Computed values

vanadyl phosphate in #12 by r2SCAN meta-GGA -> net magnetic moment 0.00 μB/formula unit
Ta6V2O11 (tantalum vanadium oxide) in #164 by DFT (PBE) -> net magnetic moment 0.00 μB/formula unit
La2CoTi3O10 (lanthanum cobalt titanium oxide) in #119 by r²SCAN+U -> net magnetic moment 0.00 μB/formula unit
Nb3AlC2 (niobium aluminum carbide) in #194 by r2SCAN meta-GGA -> net magnetic moment 0.00 μB/formula unit